First-principles data

At the HSEsol level, stannous selenide (space group Cmcm) shows a volume of the unit cell (Z = 4) of 205.1 Å³.

According to r2SCAN, PdCuSn (space group Pnma) has a volume of the unit cell (Z = 4) of 193.1 Å³.

According to SevenNet-0 (machine-learned potential), ZrSe2 (space group Pbcn) has a volume of the unit cell (36 atoms) of 942.2 Å³.

According to r2SCAN, InGa3O6 (space group R3) has a volume of the unit cell (hexagonal axes) of 310.5 Å³, a number of formula units Z of 3 and a volume per atom of 10.35 Å³.

According to rev-vdW-DF2, SrSn2Br6 (space group C2/m) has a volume of the unit cell of 582.7 Å³ and a number of formula units Z of 2.

At the HSEsol level, BaAl2GeSe6 (space group P1) shows a volume of the unit cell of 261.9 Å³, a number of atoms in the cell of 10 and a volume per atom of 26.19 Å³.

At the HSE06 level, CsKHgSe2 (space group I-4m2) shows a volume of the unit cell (10 atoms) of 353.6 Å³ and a volume per atom of 35.36 Å³.

At the r2SCAN level, cobalt monoaluminide (space group Imma) shows a volume of the unit cell of 96.64 Å³, a number of atoms in the cell of 8 and a volume per atom of 12.08 Å³.